Ti<sub>2</sub>PtAu in P4/mmm, in the Ti<sub>2</sub>PtPd lattice | MS-PBEl | net magnetization 0.40 Bohr magnetons per atom
UTlNaSe3 in P2_1/m, #11 | r2SCAN+rVV10 | net magnetization 0.33 Bohr magnetons per atom
NbNiP<sub>8</sub> in P-31c | r2SCAN meta-GGA | net magnetization 0.06 Bohr magnetons per atom
O3-type Na<sub>3</sub>BiNi<sub>2</sub>O<sub>6</sub> | r2SCAN+U | net magnetization 0.00 Bohr magnetons per atom
CaAl2TaS6 in P2/m | r2SCAN+rVV10 | net magnetization 0.00 Bohr magnetons per atom
Ag<sub>3</sub>GaI<sub>4</sub> in Cmcm | r2SCAN meta-GGA | net magnetization 0.00 Bohr magnetons per atom
spinel MgV2O4 in Fd-3m | r2SCAN meta-GGA (remark: the magnetic order is undecided) | net magnetization 0.00 Bohr magnetons per atom
half-Heusler TiIrAs in F-43m | r2SCAN meta-GGA | net magnetization 0.00 Bohr magnetons per atom
Yb2O2Te in P-3m1 | r2SCAN meta-GGA | net magnetization 0.29 Bohr magnetons per atom
Ce<sub>2</sub>Ni<sub>12</sub>P<sub>7</sub> in P-6 | r2SCAN meta-GGA | net magnetization 0.07 Bohr magnetons per atom
oxygen difluoride (OF<sub>2</sub>) in Aea2 | r2SCAN+rVV10 | net magnetization 0.00 Bohr magnetons per atom
GdCuHg<sub>16</sub>Be<sub>2</sub>Se<sub>20</sub> in P-4 | r2SCAN+rVV10 (remark: the magnetic order is undecided) | net magnetization 0.17 Bohr magnetons per atom
Fe<sub>2</sub>NiZnC in P4/mmm, in the Fe<sub>2</sub>NiZnN lattice | DFT (PBEsol) | net magnetization 0.55 Bohr magnetons per atom
CaFeNiGe<sub>2</sub> in I-4m2 | r2SCAN meta-GGA | net magnetization 0.00 Bohr magnetons per atom
Zr<sub>2</sub>ZnC in P6<sub>3</sub>/mmc | r2SCAN meta-GGA | net magnetization 0.00 Bohr magnetons per atom
ScVMoO<sub>7</sub> in P-1 | r2SCAN+rVV10 | net magnetization 0.00 Bohr magnetons per atom